Q: What does VASP (PBE+U) give for the Li–O pair in the 400 nm Ga₂₁In₁₅N₃₆ layer doped at 1×10¹⁷ cm⁻³?
A: The voltage at open circuit is 1.34 V.

Q: What does PBEsol give for C₂SiSn (No. 115)?
A: The density is 5.504 g cm⁻³, the mean NN distance is 1.982 Å, the average distance between Si and its 4 nearest neighbours is 1.928 Å and the average distance between Sn and its 4 nearest neighbours is 2.144 Å.

Task: estimate the r2SCAN result for YPt5P (P4/mmm).
Answer: computed band gap Eg 0.0 eV

Task: estimate the PET-OMat-S (machine-learned potential) result for AsPTa (No. 12).
Answer: bulk modulus B 129 GPa

Task: estimate the r2SCAN result for SrCoRhSi2 (P4/nmm).
Answer: density 5.82 g cm⁻³, decomposition energy (negative if stable) 10 meV/atom, cohesive energy 4.97 eV per atom and total density of states (TDOS) at EF 0.34 per eV per atom

Q: What does r2SCAN give for orthorhombic LaYO3 (Pnma)?
A: The density is 6.00 g cm⁻³, the decomposition energy (negative if stable) is 16 meV/atom and the cohesive energy is 7.08 eV per atom.

As measured, UO3 (orthorhombic) has a density of 7.29 g/cm³ (printed as relative density).
Task: estimate the r2SCAN result for uranium(VI) oxide (No. 20) (treated as non-magnetic).
Answer: density 7.88 g cm⁻³ and cohesive energy 6.67 eV per atom

Task: estimate the HSE06 result for AcCl₆Fr₂Na (No. 148).
Answer: computed band gap Eg 6.2 eV